Computed values

Compound & Space group & Theory & Result \\
\hline
Rb$_{4}$Cu$_{3}$Cl$_{10}$ & I4/mmm & r²SCAN+rVV10 & volume of the unit cell 816.0 Å³; number of formula units Z 2 \\
CdS & P63mc & SevenNet-l3i5 (machine-learned potential) & volume of the unit cell (32 atoms) 838.7 Å³ \\
In3PAsSb & Cm & PET-MAD-S 1.6+D3(BJ) (machine-learned potential) & volume of the unit cell 347.9 Å³; number of atoms in the cell 12 \\
tetragonal SrHfIr2Al & I-4m2, #119 & DFT (PBEsol) & volume of the unit cell 203.5 Å³; number of atoms in the cell 10 \\
MgBeSn$_{2}$As$_{4}$ & I$\bar{4}$ & SOGGA11 & volume of the unit cell 395.5 Å³; number of formula units Z 2 \\
CuCd & Pm$\bar{3}$m & PET-OMat-S (machine-learned potential) & volume of the unit cell 32.58 Å³; number of formula units Z 1 \\
YMnInS$_{3}$ & Pnma & r2SCAN meta-GGA & volume of the unit cell 544.1 Å³; number of formula units Z 4 \\
BaPd2In2 & P4/nmm & r2SCAN meta-GGA & volume of the unit cell 247.5 Å³; number of formula units Z 2; volume per atom 24.75 Å³ \\
PtI2 & Im-3m & r²SCAN+rVV10 & volume of the unit cell (36 atoms) 1304 Å³; volume per atom 36.22 Å³ \\
MgCd$_{2}$Se$_{3}$ & C2/m & r2SCAN meta-GGA & volume of the unit cell (Z = 4) 533.2 Å³; volume per atom 22.22 Å³ \\
B2 MgO & - & optB88-vdW & volume of the unit cell 18.99 Å³; number of formula units Z 1 \\
In$_{3}$CuAl$_{3}$Ge$_{2}$ & P$\bar{6}$2m & r²SCAN+SOC & volume of the unit cell (Z = 1) 173.4 Å³ \\
GaTaO3 & Pm-3m & HSE06 hybrid DFT & volume of the unit cell (5 atoms) 63.30 Å³ \\
SnOS & P4/nmm & DFT (PBEsol) & volume of the unit cell 93.72 Å³; number of atoms in the cell 6 \\
Cd$_{2}$ZrO$_{4}$ & Pbam & DFT (PBEsol) & volume of the unit cell (Z = 2) 181.0 Å³ \\
Ga$_{7}$AlP$_{2}$As$_{6}$ & R3 & GFN1-xTB (tight binding) & volume of the unit cell (hexagonal axes, 48 atoms) 1027 Å³; volume per atom 21.41 Å³ \\